When Mg3Cd (P63/mmc) is calculated with PET-MAD-S 1.6 (machine-learned potential), the unit cell volume (8 atoms) is 171.5 Å³ and the volume per atom is 21.44 Å³.
We ran MS1 on Al4Pt (I4/mmm) and found that its unit cell volume (10 atoms) is 155.6 Å³ and its volume per atom is 15.56 Å³.
We ran r²SCAN on Al7Ni2Nb2Ta (Cm) and found that its unit cell volume (24 atoms) is 359.5 Å³.
We ran SCAN on InSnNi2 (P4/mmm) and found that its unit cell volume is 60.25 Å³ and its number of atoms in the cell is 4.